DFT results

Within r2SCAN+U, AlBi2CrO6 (space group R3, #146) is found to have a volume of the conventional unit cell (hexagonal axes) of 346.5 Å³ and a number of formula units Z of 3.

Within r2SCAN+rVV10, Ge2O5Sc2 (space group P-3m1, #164) is found to have a volume of the conventional unit cell of 115.6 Å³, a number of formula units Z of 1 and a volume per atom of 12.84 Å³.

Rb2PdS2 (space group Immm) was studied in PBEsol, where its volume of the conventional unit cell (10 atoms) equals 256.0 Å³ and its volume per atom equals 25.60 Å³.

Within PET-OMAD-S (machine-learned potential), AgMg2RbSb2 (space group P4mm, #99) is found to have a volume of the conventional unit cell of 182.3 Å³ and a number of atoms in the cell of 6.

Within r2SCAN, CoGa3Ni2 (space group P4/mmm, #123) is found to have a volume of the conventional unit cell (Z = 1) of 70.73 Å³.

GeMg2SiSr2 (space group P4mm, #99) was studied in LDA, where its volume of the conventional unit cell equals 148.1 Å³, its number of formula units Z equals 1 and its volume per atom equals 24.68 Å³.

Within r2SCAN, Bi5Nb3O16 (space group P2, #3) is found to have a volume of the conventional unit cell of 340.1 Å³, a number of formula units Z of 1 and a volume per atom of 14.17 Å³.

Ge5Se4S (space group C2/m) was studied in r2SCAN, where its volume of the conventional unit cell equals 433.8 Å³ and its number of atoms in the cell equals 20.

CaCl6Cs2Cu2 (space group C2/m, #12) was studied in r2SCAN+rVV10, where its volume of the conventional unit cell (Z = 2) equals 617.8 Å³.

cubic H2Ti was studied in PBE, where its volume of the conventional unit cell equals 86.51 Å³ and its number of atoms in the cell equals 12.

Within SCAN, ScCu2 (space group I4/mmm) is found to have a volume of the conventional unit cell of 88.02 Å³, a number of atoms in the cell of 6 and a volume per atom of 14.67 Å³.

HfPt10Ti (space group C2/m, #12) was studied in SevenNet-l3i5 (machine-learned potential), where its volume of the conventional unit cell equals 380.0 Å³ and its number of formula units Z equals 2.